First-principles data

Q: What does r2SCAN+U give for MgMn5Cr(PO4)6 (P1)?
A: The NN P–O separation is 1.50 Å, the NN Mn–O separation is 1.85 Å, the NN Cr–O separation is 1.90 Å and the NN Mg–O separation is 2.03 Å.